Compound	Symmetry	Theory	Result
ordered Y₂Si₀.₅Ge₀.₅S	Cmmm	r2SCAN	cell volume V 372.2 Å³; number of atoms in the cell 16
Mo₂TcAl₂Si₄	C222	r2SCAN	cell volume V (18 atoms) 244.6 Å³; volume per atom 13.59 Å³